DFT results

tetragonal Cu$_{10}$Te$_{4}$S$_{13}$ (I-42m)
functional: DFT-r2SCAN
formation energy: -0.19 eV per atom

cubic ordered Mg$_{0.75}$Zn$_{0.25}$O (Pm-3m), biaxial ε$_{∥}$ = -2%, (001) plane
functional: PET-MAD-S 1.6 (machine-learned potential)
volume: 9.1 Å³ per atom

orthorhombic Sn$_{6}$As$_{2}$P$_{3}$S (Cmmm)
functional: DFT-r2SCAN
calculated band gap: 0.00 eV

hexagonal CsSmS$_{2}$ (P6$_{3}$/mmc)
functional: r2SCAN+rVV10
density: 4.83 g/cm³
energy above competing phases: -156 meV/atom

tetragonal Ba$_{4}$Sb$_{2}$O (I4mm)
functional: r2SCAN, for one domain at 0 K
size of the longitudinal piezoelectric coefficient d along c: 16.0 pC/N

cubic perovskite LaNiO$_{3}$, double counting: following, kelvin: 300
functional: PBEsol+DMFT at 300 K
magnetic ions' share of the states at the poorer edge of the gap by DMFT, taken as 0 if there is no gap or a wide band sets it: 0.0 %

monoclinic TiSnS$_{2}$Se$_{2}$ (Pm), sheet, thickness of 4 layers
functional: DFT (LDA)
remark: doubtful: it includes the strain energy of another functional's geometry
cleavage energy: 0.25 J/m²

Ti3Pd3BeSi2 (P-62m)
functional: DFT-r2SCAN
density: 6.89 g/cm³
cohesive energy: 5.14 eV/atom
states at Fermi level: 0.50 per eV per atom

tetragonal BaMg$_{2}$Ge$_{2}$ (I4/mmm)
functional: r2SCAN+rVV10
density: 4.50 g/cm³
energy above competing phases: -14 meV/atom
cohesive energy: 3.37 eV/atom
states at Fermi level: 0.18 per eV per atom

tetragonal Ti$_{4}$FeSi$_{3}$ (I4/mcm)
functional: DFT-r2SCAN
largest atomic moment: 2.44 μB
magnetisation: 0.00 T
size of the spin polarisation at Fermi level: 0.0 %
lead of parallel spins over the best other order: -24 meV per magnetic atom

monoclinic AsNS$_{2}$F$_{6}$ (C2/m)
functional: rev-vdW-DF2
density: 2.78 g/cm³
energy above competing phases: 60 meV/atom
observed: density 2.66 g/cm³ (monoclinic, single crystal, 293 K, X-ray density, X-ray diffraction)

BaCaAu2Ge2 (P-3m1)
functional: DFT-r2SCAN
density: 7.95 g/cm³
energy above competing phases: 39 meV/atom
cohesive energy: 3.85 eV/atom
states at Fermi level: 0.41 per eV per atom

triclinic KBS$_{2}$O$_{8}$ (P1)
functional: DFT-HSE06
calculated least direct gap: 7.96 eV
density: 2.46 g/cm³
energy above competing phases: 51 meV/atom

orthorhombic GeIBr (Pmmn)
functional: DFT-HSE06
calculated least direct gap: 2.10 eV

tetragonal ordered Ge$_{0.75}$Si$_{0.25}$ (P-4m2)
functional: GFN1-xTB (tight binding)
elastic constant C44: 43.83 GPa
Poisson's ratio (Hill average): 0.286
Vickers hardness (empirical estimate): 5.473 GPa
longitudinal speed of sound in a polycrystal: 5.298 km/s
transverse speed of sound in a polycrystal: 2.902 km/s
elastic Debye temperature: 335.3 K

rhombohedral ordered Cd$_{0.5}$Zn$_{0.5}$S (R3m)
functional: DFT-PBEsol
volume: 21.8 Å³ per atom

monoclinic LaNiF$_{7}$ (P2$_{1}$), element: F, temperature: 800, vacancies: 0
functional: PET-MAD, by classical dynamics
remark: an upper limit
log10 of F's tracer diffusion coefficient (or its upper limit) at 800 K in the perfect crystal, in dynamics under a universal potential: -7.47 cm²/s
log10 of F's ionic conductivity (or its upper limit) at 800 K in the perfect crystal, in dynamics under a universal potential: -2.37 S/cm

hexagonal CsRbMoO$_{4}$ (P6$_{3}$mc)
functional: DFT-PBE
net magnetic moment: 0.00 μB per atom

trigonal Ti$_{2}$N (P-3m1)
functional: DFT-r2SCAN
remark: the magnetic order is undecided
largest atomic moment: 0.11 μB
magnetisation: 0.14 T
size of the spin polarisation at Fermi level: 31 %
lead of parallel spins over the best other order: 3.2 meV per magnetic atom

cubic CsO$_{4}$Cl, (110) slab, 5.7 Å slab
functional: PBE+D3(BJ)
remark: doubtful: the cells may differ in a second way, such as a distortion that only some of them made, so their differences needn't come from the stated change
surface ionization energy: 6.84 eV

orthorhombic Sr$_{3}$VHO$_{4}$ (Pmmm), double counting: following, kelvin: 600
functional: PBEsol+DMFT at 600 K, paramagnetic
paramagnet's gap by DMFT: 0.0 eV
paramagnet's largest lasting local moment along one axis by DMFT: 1.9 μB
largest instantaneous local moment along one axis by DMFT: 2.21 μB

monoclinic HfPt$_{2}$Se$_{6}$ (C2/m), sheet, thickness of 2 layers
functional: MACE-MPA-0+D3(BJ) (machine-learned potential)
cleavage energy: 0.60 J/m²

hexagonal Lu$_{5}$Si$_{3}$B (P6$_{3}$/mcm)
functional: DFT-r2SCAN
formation energy: -0.62 eV per atom

bismuth titanium aluminum oxide (Bi2TiAlO6) (P4/mmm, no. 123)
functional: MACE-MPA-0 (machine-learned potential)
remark: without LO-TO splitting
highest zone-center phonon frequency: 615 cm⁻¹

BaBeSi (P63/mmc)
functional: DFT-r2SCAN
density: 3.96 g/cm³
energy above competing phases: 129 meV/atom
cohesive energy: 3.73 eV/atom
states at Fermi level: 0.33 per eV per atom

Ni$_{3}$In$_{2}$Se$_{2}$ shandite, compare: mixture
functional: DFT (LDA)
volume in LDA: 16.04 Å³ per atom
formation energy in LDA: -0.365 eV per atom

SbAl3As4 (P-43m)
functional: GFN1-xTB (tight binding)
lowest optical phonon at the zone centre (negative if imaginary): -29.81 cm⁻¹

BaNi4O8 (R-3m), species: CO2, start: crystal
functional: r2SCAN+U
mass that the first step takes up as CO2: 8.8 %

TaNbFe4In2 (R-3m)
functional: MACE-MPA-0 (machine-learned potential)
formation energy: 0.03 eV per atom

SrCoN (Cmcm), double counting: following, kelvin: 600
functional: PBEsol+DMFT at 600 K, paramagnetic
paramagnet's gap by DMFT: 0.0 eV
paramagnet's largest lasting local moment along one axis by DMFT: 1.3 μB
largest instantaneous local moment along one axis by DMFT: 1.78 μB

antifluorite K$_{2}$Se
functional: DFT-PBEsol
shear modulus (Hill average): 8.76 GPa
Young's modulus (Hill average): 22.52 GPa
elastic constant C11: 30.82 GPa
elastic constant C12: 10.79 GPa
elastic constant C44: 8.01 GPa

orthorhombic IrTe$_{2}$I (Pca2$_{1}$)
functional: r2SCAN+rVV10
formation energy: -0.35 eV per atom